DFT results

Compound & Symmetry & Theory & Reflectivity at 450 nm [%] & Reflectivity at 550 nm [%] & Reflectivity at 633 nm [%] & Reflectivity at 650 nm [%] \\
\hline
YPtSn$_{3}$ & Cmmm, orthorhombic & DFT (r2SCAN) & 53 & 56 & 56 & 56 \\